First-principles data

r²SCAN gives the bismuth palladium oxide Bi2PdO4 (P4/ncc, No. 130) a mean phonon frequency of 285 cm-1, a Debye temperature of the mean phonon frequency of 546 K, a widest phonon gap of 40 cm-1, a zero point energy of 52.9 meV/atom and an isochoric specific heat at 298 K of 0.245 J/(g K).

r2SCAN+rVV10 gives SnCdAg2Te3S (Cm, No. 8) a mean phonon frequency (Ag) of 76 cm-1, a mean phonon frequency (Cd) of 90 cm-1, a mean phonon frequency (Sn) of 130 cm-1, a mean phonon frequency (Te) of 106 cm-1 and a mean phonon frequency (S) of 239 cm-1.